Simulation summary

Crystal; Symmetry; Case; Theory; Remark; Result
amorphous Sb32Te68; -; -; r2SCAN+rVV10; "a learned potential made the glass; its conductivities tend to be high"; "Cahill-Pohl minimum thermal conductivity at 300 K 0.23 W/(m K); Cahill-Pohl minimum thermal conductivity at high temperature 0.23 W/(m K); longitudinal speed of sound 2.21 km/s; transverse speed of sound 1.16 km/s"
amorphous Si3N4; -; Ce on Si's site; HSE06 hybrid DFT; "this method missed its lab check in oxides; a learned potential made the glass; only 2 of 6 sites gave a value"; standard deviation over sites of the vertical level above valence band (charge +1 to 0) 0.31 eV
SrPrVO4; I4mm; -; HSE06 hybrid DFT; -; volume 13.3 Å³/atom
AlGaFe; Pmmm; -; r2SCAN meta-GGA; -; formation energy -0.17 eV/atom
Ca4Na3RbBr12; Im-3; -; r2SCAN+rVV10 shifted to the HSE06 gap; -; "onset of direct absorption at 10 per μm 6.37 eV; direct absorption at 589 nm 0.00 per μm; efficiency of an ideal solar cell 0.5 μm thick by direct absorption 0.0 %"
Cr3AlMn2S8; R-3m; for T = 300 K; r2SCAN meta-GGA; -; "frequency below which heat is carried (50%) 61 cm-1; frequency below which heat is carried (90%) 161 cm-1"
Ti4C2GeZn; P-6m2; -; SevenNet-l3i5 (machine-learned potential); without LO-TO splitting; highest zone-center phonon frequency 576 cm-1
CaCuScTe3; Pnma; -; r2SCAN+rVV10; -; "energy above hull 21 meV/atom; cohesive energy 4.25 eV/atom; density 5.60 g/cm³; formation energy with spin-orbit coupling -1.229 eV/atom"
Cu4SO4Te; P213; -; at 0 K, r2SCAN; -; "largest clamped Pockels coefficient r 5.07 pm/V; clamped n³r over the permittivity along the field in the best direction 7.62 pm/V; largest clamped n³r 111.1 pm/V"
AuFeLa2C; P4/mmm; -; r2SCAN meta-GGA; -; "plasma frequency 2.52 eV; rms Fermi velocity 3.13 ×10⁵ m/s; resistivity times mean free path 27.8 ×10⁻¹⁶ Ω m²; lowest plasma frequency 2.48 eV; highest plasma frequency 2.54 eV; resistivity times mean free path along best axis 27.2 ×10⁻¹⁶ Ω m²"
TiCdN2; Pna21; -; HSE06 hybrid DFT; -; calculated band gap 3.06 eV
Co3Te4; C2/m; -; r2SCAN meta-GGA; -; formation energy -0.09 eV/atom
RuNi3V2; Cmmm; -; r2SCAN meta-GGA; -; "quadrupole coupling size (Ru) 55.2 MHz; highest NQR line (Ru) 16.5 MHz"
ZrPd14Ag; P4/mmm; -; r2SCAN meta-GGA; -; "mean Bader basin volume (Zr) 12.1 Å³; mean Bader basin volume (Pd) 15.6 Å³; mean Bader basin volume (Ag) 14.8 Å³"
Cs2H2TeSe; Pm; -; r2SCAN+rVV10; -; "mean Bader charge (Cs) 0.79 e; mean Bader charge (H) -0.21 e; mean Bader charge (Te) -0.51 e; mean Bader charge (Se) -0.66 e"
Ir2Zn; P-3m1; -; r2SCAN meta-GGA; -; "mean Bader basin volume (Ir) 15.5 Å³; mean Bader basin volume (Zn) 10.9 Å³"